Computed values

We ran r²SCAN on orthorhombic Cu2Sc2O5 in Pna2_1, #33 (remark: without LO-TO splitting) and found that its highest Γ-point phonon frequency is 665 cm^-1.

When Zr2Hf2CoIrSi4 in C222 (on the lattice of Zr2Ta2CoIrSi4) is calculated with r²SCAN (remark: without LO-TO splitting), the highest Γ-point phonon frequency is 564 cm^-1.

When monoclinic BaSr5SSe3Te2 in Cm, #8 (-2.4% uniaxial strain along [100]) is calculated with SevenNet-0 (machine-learned potential) (remark: without LO-TO splitting), the highest Γ-point phonon frequency is 181 cm^-1.

When orthorhombic Al2BiSbO8 in Cmmm, #65 is calculated with PET-OMAD-S (machine-learned potential) (remark: without LO-TO splitting), the highest Γ-point phonon frequency is 738 cm^-1.

We ran r2SCAN+rVV10 on triclinic ZnGa2Te2Se2 in P1, #1 (remark: without LO-TO splitting) and found that its highest Γ-point phonon frequency is 242 cm^-1.

When RuAl2 in Fddd (-0.75% uniaxial strain along [010]) is calculated with DFT-LDA (remark: without LO-TO splitting), the highest Γ-point phonon frequency is 474 cm^-1.

When Ba2LaRuO6 in R-3 (+1% uniaxial strain along [0001]) is calculated with GGA-PBEsol (remark: not the ground state; without LO-TO splitting), the highest Γ-point phonon frequency is 730 cm^-1.

We ran GGA-PBEsol on rhombohedral NaAg2YCl6 in R-3, #148 (remark: without LO-TO splitting) and found that its highest Γ-point phonon frequency is 255 cm^-1.

We ran PET-MAD-S 1.6 (machine-learned potential) on WRh3 in Pm-3m (remark: without LO-TO splitting) and found that its highest Γ-point phonon frequency is 215 cm^-1.

When rhombohedral Al6WO12 in R-3, #148 is calculated with r²SCAN (remark: without LO-TO splitting), the highest Γ-point phonon frequency is 896 cm^-1.

We ran r²SCAN on Ca6Ge2O in Fm-3m (remark: has imaginary modes; without LO-TO splitting) and found that its highest Γ-point phonon frequency is 359 cm^-1.

We ran BLYP on monoclinic scandium dioxide in C2/m, #12 (+1.5% uniaxial strain along [100]) (remark: without LO-TO splitting) and found that its highest Γ-point phonon frequency is 834 cm^-1.

We ran r²SCAN on monoclinic ordered NiGe0.75Si0.25 in P2_1/m, #11 (remark: without LO-TO splitting) and found that its highest Γ-point phonon frequency is 380 cm^-1.

We ran PET-OMat-S (machine-learned potential) on orthorhombic Pb3Ni2O5 in Cmmm, #65 (remark: without LO-TO splitting) and found that its highest Γ-point phonon frequency is 505 cm^-1.

We ran MEAM (force field) on tetragonal FeCoNi2 in P4/mmm, #123 (+1% biaxial strain in the (001) plane) (remark: without LO-TO splitting) and found that its highest Γ-point phonon frequency is 292 cm^-1.

When rhombohedral Ga4B6O15 in R3, #146 is calculated with r²SCAN (remark: without LO-TO splitting), the highest Γ-point phonon frequency is 1393 cm^-1.

We ran r²SCAN on triclinic Ba6Mg11F34 in P-1, #2 (remark: without LO-TO splitting) and found that its highest Γ-point phonon frequency is 550 cm^-1.

When tetragonal MgCdSi2P4 in I-4, #82 is calculated with HISS (remark: without LO-TO splitting), the highest Γ-point phonon frequency is 509 cm^-1.

When tetragonal MgMn2F6 in P4_2/mnm, #136 is calculated with r2SCAN+U (remark: without LO-TO splitting), the highest Γ-point phonon frequency is 527 cm^-1.

We ran PET-OMat-S (machine-learned potential) on orthorhombic ordered In0.2Ga0.8N in Imm2, #44 (remark: without LO-TO splitting) and found that its highest Γ-point phonon frequency is 649 cm^-1.

When trigonal RuCu3Ni2 in P3m1, #156 is calculated with PET-OMat-S (machine-learned potential) (remark: without LO-TO splitting), the highest Γ-point phonon frequency is 272 cm^-1.

When cubic calcium scandium oxide in Fd-3m, #227 is calculated with GGA-PBEsol (remark: without LO-TO splitting), the highest Γ-point phonon frequency is 624 cm^-1.

When Ba4Li3AgAs4 in Imm2 is calculated with r²SCAN (remark: without LO-TO splitting), the highest Γ-point phonon frequency is 355 cm^-1.

We ran PET-OMAD-S (machine-learned potential) on tetragonal Sn7Sb in I-42m, #121 (on the lattice of Sn7Ge) (remark: without LO-TO splitting) and found that its highest Γ-point phonon frequency is 157 cm^-1.